First-principles data

At the r²SCAN level, Al4As3Sb (P-4m2) shows a volume of 24.4 Å³/atom.
According to r²SCAN+rVV10, a (011)-oriented surface of Y3SbTe2 (No. 71) (top layer Y, then Sb and, on the other side, top layer Te, then Y and Te) has a mean E_surf of 0.95 J m⁻² and a mean direction-averaged surface stress (tensile positive) of 1.0 N/m.
According to r²SCAN+rVV10, C4H8N4 (No. 14) has a Pugh ratio (K/G) of 1.93, a speed of sound (longitudinal) of 3.93 km s⁻¹, a shear-wave speed cs of 2.18 km s⁻¹, an average sound speed v_avg of 2.43 km s⁻¹, a Debye temperature (ΘD) of 357 K and an amorphous limit of the lattice thermal conductivity of 1.1 W/(m·K).
At the r²SCAN+rVV10 level, La2(C4O4)(SO4)2·4H2O (P21/c) shows a principal component of the electric field gradient at the lanthanum site of 8.28 ×10²¹ V/m², an asymmetry parameter of the electric field gradient at La of 0.22, a magnitude of e²qQ/h at the La site of 41.2 MHz, a highest-frequency La NQR line of 8.79 MHz, a principal component of the electric field gradient at the sulfur site of 1.46 ×10²¹ V/m² and an asymmetry parameter of the electric field gradient at S of 0.23.
According to TASK, ordered GaP0.75As0.25 (No. 215) has a computed Eg^dir of 2.183 eV.
At the r²SCAN+rVV10 level, the Cu(100)/Gd2Sn2O7(110) interface (remark: this method failed a lab check: work of separation) shows a work of separation per unit area of 0.999 J m⁻².
At the r²SCAN shifted to the HSE06 gap level, Ba2Cu2Te4O11Br2 (P-1) shows a lowest photon energy with direct absorption coefficient α_dir ≥ 1 μm⁻¹ of 3.21 eV, a computed offset of the absorption onset above the band gap of 0.22 eV, a lowest photon energy with direct absorption coefficient α_dir ≥ 10 μm⁻¹ of 3.53 eV, an absorption coefficient at 589 nm from direct transitions of 0.00 per μm and a maximum theoretical PV efficiency for a 0.5-micrometer-thick absorber (direct absorption only) of 3.2 %.
According to r²SCAN, Cs3Ag2HgF9 (No. 164) has an Ag 4d contribution to N(EF) in states per eV per Ag atom of 0.31, a Hg 5d contribution to N(EF) in states per eV per Hg atom of 0.044 and a F 2p contribution to N(EF) in states per eV per F atom of 0.056.
According to r²SCAN+rVV10, Ge3BrCl5 (No. 12) has a barycentre of the filled part of the Cl 3p band referenced to the valence band edge Ev of -3.06 eV.
At the PBEsol+SOC level, TaCuAl (No. 74) shows an electronic density of states near the Fermi level (within about 0.2 eV) of 0.553 states/eV per atom.
At the r²SCAN level, the 193Ir Mössbauer spectrum of TaIr2Pd (P4/mmm) shows an iridium isomer shift referenced to metallic iridium of 0.36 mm/s.
According to LDA, a neutral Sc vacancy defect (14-fold site) in Sc3RuPt2 (No. 123) (24-atom simulation cell) (remark: doubtful) has an electronic density of states near the Fermi level (within about 0.4 eV) of 0.400 states/eV per atom.
According to r²SCAN, Ti4C3N (Pm-3m) has a ħω_p of 4.81 eV, a root mean square (RMS) electron velocity on the Fermi surface of 6.49 ×10⁵ m/s and an electrical resistivity times electron MFP of 13.9 ×10⁻¹⁶ Ω m².
According to r²SCAN+rVV10, AsS2 (No. 12) has an energy per unit area required to peel a layer from the bulk of 19.7 meV/Å², a per-atom exfoliation energy of 89 meV atom⁻¹, an exfoliation energy of the unrelaxed monolayer of 23.7 meV/Å² and a depth of the monolayer valence band maximum below the vacuum level of 5.55 eV.
According to r²SCAN, Ba3LaNb3O12 (R3m) has a conduction-band effective mass of 2.10 m0.
According to HSE06 with spin-orbit coupling, ordered Ge0.125Si0.875 (No. 215) has a ΔE_valley (VBM, HSE06) of 0.000 meV and a direct–fundamental bandgap difference ΔEg in HSE06 with SOC of 0.00 eV.